## Ti₃₉Zr₃₂W₂₉ glass
r²SCAN results
remark: a learned potential made the glass; some cells are partly ordered; this method failed its lab check
total thermal conductivity (600 K): 10.6 W/(m K)

## BaHgF₆ [R-3m]
r²SCAN results
formation energy: -2.25 eV/atom

## Sr₄O₃ [R-3m]
rev-vdW-DF2 results
barrier to sliding: 2.88 meV/Å²
barrier to sliding, at the harder gap if there are two: 2.88 meV/Å²

## LaU2O6 [P21]
r2SCAN+U results
hole mass (along b): 3.5 m_e
hole mass (at 9° from a): 39 m_e